{"compound": "Bi6SeO12", "space_group": "R-3", "method": "r2SCAN", "convex hull distance ΔE_hull [meV/atom]": 103, "crystal binding energy relative to isolated atoms [eV atom⁻¹]": 3.77, "theoretical density [g/cm³]": 8.81, "formation energy with SOC [eV atom⁻¹]": -0.970}
{"compound": "Ti2O(AsO4)2·H2O", "space_group": "C2", "method": "r2SCAN", "convex hull distance ΔE_hull [meV/atom]": 0.0, "crystal binding energy relative to isolated atoms [eV atom⁻¹]": 5.04, "theoretical density [g/cm³]": 3.69}
{"compound": "RbF·2H2O", "space_group": "Pmc21", "method": "r2SCAN+rVV10", "convex hull distance ΔE_hull [meV/atom]": 3, "crystal binding energy relative to isolated atoms [eV atom⁻¹]": 3.64, "theoretical density [g/cm³]": 2.36}
{"compound": "SrAu2P4", "space_group": "Fddd", "method": "r2SCAN", "convex hull distance ΔE_hull [meV/atom]": 22, "crystal binding energy relative to isolated atoms [eV atom⁻¹]": 3.68, "theoretical density [g/cm³]": 6.44, "formation energy with SOC [eV atom⁻¹]": -0.511}
{"compound": "Sr2InTaO6", "space_group": "C2/m", "method": "r2SCAN", "convex hull distance ΔE_hull [meV/atom]": 0.0, "crystal binding energy relative to isolated atoms [eV atom⁻¹]": 6.07, "theoretical density [g/cm³]": 7.00, "formation energy with SOC [eV atom⁻¹]": -2.971}
{"compound": "HfFeRuGe", "space_group": "F-43m", "method": "r2SCAN", "convex hull distance ΔE_hull [meV/atom]": 227, "crystal binding energy relative to isolated atoms [eV atom⁻¹]": 5.69, "theoretical density [g/cm³]": 11.98, "formation energy with SOC [eV atom⁻¹]": -0.388}
{"compound": "LiHgPO4", "space_group": "P-421m", "method": "r2SCAN+rVV10", "convex hull distance ΔE_hull [meV/atom]": 0.0, "crystal binding energy relative to isolated atoms [eV atom⁻¹]": 4.45, "theoretical density [g/cm³]": 5.95, "formation energy with SOC [eV atom⁻¹]": -1.972}
{"compound": "Mg2GaVO6", "space_group": "R3", "method": "r2SCAN", "convex hull distance ΔE_hull [meV/atom]": 101, "crystal binding energy relative to isolated atoms [eV atom⁻¹]": 5.38, "theoretical density [g/cm³]": 4.42}
{"compound": "RbMnScTe3", "space_group": "Cmcm", "method": "r2SCAN+rVV10", "convex hull distance ΔE_hull [meV/atom]": 0.0, "crystal binding energy relative to isolated atoms [eV atom⁻¹]": 3.86, "theoretical density [g/cm³]": 4.90, "formation energy with SOC [eV atom⁻¹]": -1.186}
{"compound": "Rb2ThUN4", "space_group": "P2/m", "method": "r2SCAN", "convex hull distance ΔE_hull [meV/atom]": 1, "crystal binding energy relative to isolated atoms [eV atom⁻¹]": 5.18, "theoretical density [g/cm³]": 7.56, "formation energy with SOC [eV atom⁻¹]": -1.199}
{"compound": "Cd2FePuO6", "space_group": "R-3", "method": "r2SCAN+U", "convex hull distance ΔE_hull [meV/atom]": 78, "theoretical density [g/cm³]": 8.07}
{"compound": "Ba2TmMoO6", "space_group": "I4/mmm", "method": "r2SCAN+U", "remark": "4f levels left out", "convex hull distance ΔE_hull [meV/atom]": 0.0, "theoretical density [g/cm³]": 7.24, "μ_net without 4f moments [μB per formula unit]": 0.00}
{"compound": "Ca2Mg(BO3)2", "space_group": "R-3m", "method": "r2SCAN", "convex hull distance ΔE_hull [meV/atom]": 55, "crystal binding energy relative to isolated atoms [eV atom⁻¹]": 6.21, "theoretical density [g/cm³]": 3.18}
{"compound": "Sr5W2N7", "space_group": "P-1", "method": "r2SCAN", "convex hull distance ΔE_hull [meV/atom]": 0.0, "crystal binding energy relative to isolated atoms [eV atom⁻¹]": 5.33, "theoretical density [g/cm³]": 5.94, "formation energy with SOC [eV atom⁻¹]": -1.153}
{"compound": "C6H4AgNO2", "space_group": "P21/c", "method": "r2SCAN+rVV10", "convex hull distance ΔE_hull [meV/atom]": 268, "crystal binding energy relative to isolated atoms [eV atom⁻¹]": 5.17, "theoretical density [g/cm³]": 2.78}
{"compound": "CsRbGeS3", "space_group": "C2/m", "method": "r2SCAN+rVV10", "convex hull distance ΔE_hull [meV/atom]": 0.0, "crystal binding energy relative to isolated atoms [eV atom⁻¹]": 3.63, "theoretical density [g/cm³]": 3.40}